compound & space group & theory & result \\
\hline
CsMnH$_3$ & P6$_3$/mmc, No. 194 & r²SCAN with independent particles and HSE06's gap, at 589 nm & refractive-index anisotropy Δn at 589 nm (when below the direct energy gap) 0.278; index of refraction at λ = 589 nm (if hν is below the direct bandgap) 2.02 \\
LaSc$_4$Te$_6$ & Cmcm, No. 63 & r²SCAN+rVV10 & occupied Te 5s band center relative to the Fermi level -12.32 eV; number of 5p electrons per tellurium atom in filled states 4.6; occupied Te 5p band center relative to the Fermi level -3.96 eV \\
GaC$_3$H$_7$S$_2$ & P$\bar{1}$, No. 2 & r²SCAN+rVV10 & hole band mass in a direction inclined at 16° to [100] 2.1 m0; effective mass of holes at 16° to the ab-plane normal 4.9 m0; hole effective mass at 5° from the b axis 14 m0 \\
film of Pt$_2$B(0001) (P6$_3$/mmc) on Nb$_5$Ge$_3$(110) (I4/mcm) & - & r²SCAN+rVV10 & W$_{sep}$ 4.41 J/m^2; minimum distance across the interface d$_{min}$ 2.57 Å; work function difference (Pt$_2$B minus Nb$_5$Ge$_3$) 1.52 eV \\
K$_2$Ba(SO$_4$)$_2$ & R$\bar{3}$m, No. 166 & HSE06 & computed minimum direct energy gap 7.81 eV; computed E$_{gap}$ with SO coupling 7.82 eV \\
Pt$_2$WO$_5$ & Pm, No. 6 & r²SCAN & magnetic moment per atom 0.00 Bohr magnetons per atom \\
FeCo3Si4 & R3 & r²SCAN & shear elastic modulus 137 GPa; Young's modulus 341 GPa; Poisson ratio (ν) 0.24; volumetric mass density 6.71 g cm⁻³; modulus of hydrostatic compression 222 GPa; universal anisotropic index 0.02 \\
Pd6Zn2Si & P-62m & r²SCAN & main component V$_{zz}$ of the EFG tensor at Zn 4.03 ×10²¹ V/m²; η$_Q$(Zn) 0.00; magnitude of the Zn quadrupole coupling constant 11.9 MHz; highest nuclear quadrupole resonance frequency of zinc 3.57 MHz; main component V$_{zz}$ of the EFG tensor at Si 0.87 ×10²¹ V/m²; η$_Q$(Si) 0.00 \\